When BaMgIn [Imm2] is calculated with r2SCAN meta-GGA, the density of states at the Fermi energy is 0.54 per eV per atom.
We ran revM11 on In2TeS4 [I4/m] and found that its calculated bandgap energy is 7.31 eV.
We ran r2SCAN meta-GGA on ZrIn2Ga [I4/mmm] and found that its shear modulus is 62.9 GPa, its modulus of elasticity in tension is 154 GPa, its Poisson ratio is 0.22, its D_calc is 7.86 g/cc, its bulk modulus B is 92.8 GPa and its A^U is 0.53.
We ran MACE-MPA-0 (machine-learned potential) on ordered Sn0.5Ge0.5O2 [P21/c] and found that its volume per atom is 11.1 Å^3/atom.
We ran r2SCAN meta-GGA on LaNi4P3 [P4/mmm] (remark: metallic, and in good metals electrons carry most of the heat) and found that its carrier thermal conductivity at 300 K according to the Wiedemann–Franz law is 18 W/m-K, its K/G is 3.67, its longitudinal sound velocity is 5.24 km/s, its shear sound velocity is 2.34 km/s, its average elastic wave velocity vm is 2.64 km/s, its Debye temp. is 322 K and its κ_min is 0.92 W/m-K.
We ran r2SCAN meta-GGA on HgCd2O3 [R-3m] and found that its Cd-site Vzz is 2.47 ×10²¹ V/m² and its asymmetry parameter η of the Cd EFG tensor is 0.00.
We ran r²SCAN with HSE06 band edges on Ga on Sc's site in Sc3GaO6 [R-3] (remark: further charges may be stable) and found that its (0/1+) charge transition level above the VBM is 0.89 eV and its (0/1+) charge transition level below the CBM is 5.37 eV.
When a (1 0 0) slab of La3Ga5O12 [Ia-3d] is calculated with r2SCAN meta-GGA (remark: may be polar), the E_surf is 1.74 J m-2.
When trirutile-type LiFe2F6 is calculated with r²SCAN+U and HSE06 (remark: has imaginary modes), the electronic contribution to the dielectric constant is 6.99, the optical index n is 2.64, the n_max − n_min is 2.496, the normal-incidence reflectivity from ε∞ is 0.204, the electronic dipole polarizability is 15.8 Å³ per formula unit and the maximum polar-mode LO frequency ωLO is 602 cm^-1.
We ran r²SCAN+rVV10 on KSn2I6 [C2/m] and found that its imaginary part of the interband dielectric function at 0.5 eV is 0.00, its imaginary part of the interband dielectric function at 0.75 eV is 0.00, its imaginary part of the interband dielectric function at 1 eV is 0.06, its imaginary part of the interband dielectric function at 1.25 eV is 0.38, its imaginary part of the interband dielectric function at 1.5 eV is 0.81 and its imaginary part of the interband dielectric function at 2 eV is 0.86.
When C16H11MnN4O3 [P-1] is calculated with r2SCAN meta-GGA, the r²SCAN bandgap excluding SOC is 2.55 eV.
When Co2Ge3 [C2/c] is calculated with r2SCAN meta-GGA, the incompressibility is 131 GPa.
We ran TPSS on YbAg2Si2 [Fmmm] and found that its DOS within ~0.4 eV of EF is 0.272 states/eV per atom.
When Mn2CuSnS4 [I-42m] (on the lattice of Mn2AgSnS4) is calculated with PBEsol+DMFT, the largest paramagnetic-state d-shell local moment at long times is 4.339 Bohr magnetons and the highest instantaneous on-site magnetic moment of the d electrons is 4.399 Bohr magnetons.
When Tl2Au2P2Se6 [C2/m] is calculated with r²SCAN+rVV10, the hole eff. mass (b direction) is 0.53 m_e, the hole mass 11° off [101] is 0.70 m_e and the hole mass 14° off [10−1] is 3.1 m_e.
When C14H16N2O8Zn [P-1] is calculated with r²SCAN+rVV10, the magnitude of the Zn quadrupole coupling constant is 13.0 MHz and the Zn NQR frequency ν_NQR (highest line) is 3.74 MHz.